DFT results

| Crystal | Space group | Method | Remark | Result |
|---|---|---|---|---|
| WMn | R-3m | MACE-MPA-0 (machine-learned potential) | not the ground state | conventional cell volume (hexagonal axes) 86.67 Å³; number of formula units Z 3 |
| CsNO2 | Imm2 | rVV10 | - | cell volume (8 atoms) 195.7 Å³; volume per atom 24.46 Å³ |